Within RPBE, the (111) surface of rock-salt TaC in Fm-3m is found to have a RPBE-calculated adsorption energy E$_{ads}$ for CO of -2.34 eV.

tetragonal Mo$_{2}$Si in #140 was studied in RPBE (remark: −1.84 eV and −2.12 eV on other faces), where its RPBE-calculated adsorption energy E$_{ads}$ for CO equals -1.86 eV.